First-principles data

When Y2ScVO6 [#14] is calculated with DFT (PBE), the highest magnetic moment on any atom is 1.43 μB, the saturation magnetization is 0.00 T and the min(E_non-FM) − EFM is -1 meV per magnetic atom.
In the lab, As (γ, yellow, cubic) shows a formation enthalpy of 3.5 kcal/mol (298 K). We ran r2SCAN meta-GGA on As [Pm-3m] and found that its formation energy from the elements is 0.2 eV per atom.
When In5GaSb6 [C2/m] is calculated with r2SCAN meta-GGA, the a-axis lattice constant is 13.33 Å, the unit cell dimension b is 6.073 Å, the c is 8.623 Å, the crystal density is 6.913 g/cm^3, the average nearest-neighbour interatomic distance is 2.962 Å and the angle between the a and c axes of the conventional cell is 108.9 degrees.
We ran HSE06 hybrid DFT on double perovskite Cs2AgSbCl6 [#225] and found that its computed band gap is 2.3 eV.